Q: What does r2SCAN+U give for Mg2MnF6 (space group P4_2/mnm) (temperature: 300) (remark: without scattering by spins)?
A: The lattice thermal conductivity along the most conductive direction at room temperature (BTE, r2SCAN+U) is 10.11 W/mK, the average lattice thermal conductivity of the isotopically pure crystal at room temperature (BTE, r2SCAN+U) is 9.07 W/mK, the κL along a at room temperature (BTE, r2SCAN+U) is 8.43 W/mK, the r2SCAN+U phonon thermal conductivity in the b direction at room temperature from the Boltzmann transport equation is 8.43 W/mK and the r²SCAN+U Boltzmann transport lattice thermal conductivity κ_lat along [001] at room temperature is 10.11 W/mK.

Task: estimate the r2SCAN+U result for Ni2(TeO3)F2 (space group Pnma) (temperature: 300) (remark: without scattering by spins).
Answer: lattice thermal conductivity along the most conductive direction at room temperature (BTE, r2SCAN+U) 7.15 W/mK, average lattice thermal conductivity of the isotopically pure crystal at room temperature (BTE, r2SCAN+U) 5.67 W/mK, κL along a at room temperature (BTE, r2SCAN+U) 4.88 W/mK, r2SCAN+U phonon thermal conductivity in the b direction at room temperature from the Boltzmann transport equation 7.15 W/mK and r²SCAN+U Boltzmann transport lattice thermal conductivity κ_lat along [001] at room temperature 4.69 W/mK